Computed values

1. Nb3ZrBi2P2 [P3m1]: HSE06 volume 20 Å^3/atom
2. Ba2AgS2I2 [I4/mmm]: r2SCAN+rVV10 I quadrupolar coupling constant C_Q (absolute value) 17.8 MHz, I NQR frequency ν_NQR (highest line) 5.35 MHz
3. Sc2Ta4Zn3C3 [C2/c]: r2SCAN Sc 3d PDOS at E_F (states/eV/Sc atom) 0.56, Ta 5d PDOS at E_F (states/eV/Ta atom) 0.65, Zn 3d PDOS at E_F (states/eV/Zn atom) 0.018, C 2p PDOS at E_F (states/eV/C atom) 0.10
4. MgPt₅Sb [No. 123]: r2SCAN density of states at the Fermi energy including spin-orbit interaction 0.46 per eV per atom
5. SiO2 [I-42d]: r2SCAN energy separation between the two highest valence bands 0.00 eV
6. K₂SrVB₅O₁₂ [No. 4]: r2SCAN+SOC VB spin splitting 0.00 meV, conduction-electron spin splitting 0.00 meV
7. Ba₃Bi₂TeO₉ [No. 165]: PBEsol theoretical band gap 2.2 eV
8. NaTe6 [C2/c]: r2SCAN+rVV10 average net Bader charge per Na atom 0.87 e, average net Bader charge per Te atom -0.14 e
9. Ta₃W₃Mo [No. 160]: r2SCAN volume 17 Å^3/atom
10. Ta₂Cu₂In [No. 139]: PET-OMAD-S (machine-learned potential) (remark: without LO-TO splitting) highest optical phonon frequency at Γ 167 1/cm
11. As₄Se₂S₃ [No. 15]: LDA (remark: doubtful) k at 589 nm 1.379
12. BaTa2O6 [P4/m]: r2SCAN volume 14 Å^3/atom
13. SrSc₂S₄ [No. 97]: r2SCAN+D3(BJ)-ATM (remark: without LO-TO splitting) highest optical phonon frequency at Γ 404 1/cm
14. CaF₂ (calcium fluoride) [No. 225], Y incorporated on the Ca sublattice neighboring O incorporated on the F sublattice: HSE06 (remark: the host may rearrange around O_F–Y_Ca(+2); the host may rearrange around O_F(+2)) binding energy for Fermi level at the host's own trapped hole's level (isolated defects minus complex) -0.92 eV
15. C₂₆H₂₀N₆O₁₂ [No. 2]: HSE06 theoretical smallest direct gap 3.18 eV, theoretical band gap with SOC 3.18 eV
16. BaPdZnSb2 [P4/nmm]: r2SCAN+rVV10 elastic modulus c11 99.3 GPa, elastic modulus c12 49.3 GPa, elastic modulus c13 52.7 GPa, elastic modulus c33 91.5 GPa, elastic modulus c44 39.3 GPa, elastic modulus c66 30.3 GPa
17. NaLa2TaO6 [P21/c]: r2SCAN Fröhlich α (electrons) 5.35, E_b (electron polaron) 368 meV, effective LO phonon energy ħω_LO 64 meV
18. (100)-oriented Cs₄SiI₃ surface [No. 217]: r2SCAN surface energy σ 0.1 J m-2
19. SrGa₂Se₄ (strontium selenogallate) [No. 66]: r2SCAN+rVV10 energy above the ground-state hull 5 meV atom⁻¹, cohesive energy E_c 3.92 eV atom⁻¹, D_calc 4.85 g/cc
20. AuO [No. 15]: r2SCAN formation energy per atom -0.1 eV atom⁻¹
21. BaAl2Se2Te2 [Cccm], +2% uniaxial strain along [100]: r2SCAN theoretical E_g (direct) 2.919 eV
22. Pd₅AuBi [No. 123]: r2SCAN Pd 4d orbital occupancy per atom 9.4, occupied Pd 4d band center relative to the Fermi level -2.42 eV, Au 5d orbital occupancy per atom 9.7, occupied Au 5d band center relative to the Fermi level -4.01 eV, Bi 6s orbital occupancy per atom 1.7, occupied Bi 6s band center relative to the Fermi level -11.50 eV
23. film of NiBi₂ on Ge(110): r2SCAN interface energy 0.39 J m-2
24. ordered Ga₀.₂₅Al₀.₇₅As [No. 215], Mg incorporated on the Ga sublattice: r2SCAN with HSE06 band edges ε(0/-) − E_v 0.07 eV, E_c − ε(0/-) 1.82 eV
25. FeN₄ (iron tetranitride) [No. 12]: r2SCAN mean Bader atomic volume of iron 11.2 Å³, mean Bader atomic volume of nitrogen 8.9 Å³
26. BaAg₂AuBr₈ [No. 2]: r2SCAN+rVV10 Ag 4d orbital occupancy per atom 9.7, occupied Ag 4d band center relative to the Fermi level -3.25 eV, Ba 5p orbital occupancy per atom 6.0, occupied Ba 5p band center relative to the Fermi level -12.65 eV, Au 5d orbital occupancy per atom 9.2, occupied Au 5d band center relative to the Fermi level -4.71 eV
27. Pb₂Bi₂Se₅ [No. 164], n-type carriers: HSE06+SOC peak thermoelectric power factor per relaxation time at 300 K 1.6 ×10¹⁰ W/(m K² s), peak thermoelectric power factor per relaxation time at 600 K 6.4 ×10¹⁰ W/(m K² s), peak thermoelectric power factor per relaxation time at 900 K 20 ×10¹⁰ W/(m K² s)
28. Sc₆N₇ [No. 164]: r2SCAN volume 11 Å^3/atom
29. (100)-oriented PtSnSe₄ surface [No. 12], terminated by Se over Se and PtSn: r2SCAN+rVV10 outward relaxation of surface Se atoms relative to the slab center 0.00 Å
30. Ga₃AlP₃As [No. 25]: GFN1-xTB (tight binding) volume 22 Å^3/atom
31. SiP (silicon phosphide) [No. 84], temperature: 300, carriers: holes, doping: 19: r2SCAN polar phonon effective energy ħω_eff 40 meV, AMSET input longitudinal modulus 114 GPa
32. Mg₃ScS₄ [No. 139]: r2SCAN ρλ figure of merit along the worst transport axis 262 ×10⁻¹⁶ Ω m²